1. Zr4NbAu3 [P4/mmm], Cd substituting for Au (8-fold site), 1 in 12: r²SCAN+D3(BJ)+SOC (remark: doubtful: it includes the strain energy of another functional's geometry) substitution energy E_sub 0.95 eV
2. Ti6Ir7Al16 [Fm-3m], Ta substituting for Ti, 1 in 6: PBEsol substitution energy E_sub 0.26 eV
3. PtNi3 [P63/mmc], Co substituting for Ni, 1 in 18: PBEsol substitution energy E_sub -0.09 eV
4. ZnCdSe₂ [C2], Bi at the Se position (next to 1 Cd and 3 Zn), 1 out of 18: PBEsol (remark: doubtful) substitution energy E_sub 2.73 eV
5. SrBa₂S₃ [P-3m1], La at the Ba position, 1 out of 18: PBEsol (remark: doubtful) substitution energy E_sub -0.05 eV
6. PdSi₂P₃ [Imm2], S at the P position (next to 2 Pd and 2 Si), 1 out of 15: PBEsol substitution energy E_sub 0.08 eV
7. Cu₄RhNb [F-43m], Mo at the Nb position, 1 out of 4: PBEsol substitution energy E_sub 1.39 eV
8. CrVO4-type InPO4 [Cmcm], Si substituting for In, 1 in 6: r²SCAN-L (remark: doubtful: it includes the strain energy of another functional's geometry) substitution energy E_sub 1.36 eV
9. HfZr3S6 [C2/m], C substituting for S (site 2 of 2), 1 in 18: AM05 (remark: doubtful: it includes the strain energy of another functional's geometry) substitution energy E_sub 3.04 eV
10. Pb₃O₄ [P4₂/mbc], As at the O position (site 2 of 2), 1 out of 16: PBEsol substitution energy E_sub 3.84 eV
11. TaSi2 [P3212], Sn substituting for Ta, 1 in 9: r²SCAN substitution energy E_sub 5.69 eV
12. SnTi₃ [Pm-3m], Ca at the Sn position, 1 out of 8: r²SCAN+SOC substitution energy E_sub 3.76 eV
13. Ga₇P₃As₄ [R3], Cd at the Ga position (site 3 of 3), 1 out of 14: r²SCAN+rVV10 (remark: doubtful: it includes the strain energy of another functional's geometry) substitution energy E_sub 1.58 eV
14. Ba2P7Br [P21/m], As substituting for P (site 5 of 5), 1 in 28: AM05 (remark: doubtful: it includes the strain energy of another functional's geometry) substitution energy E_sub 0.23 eV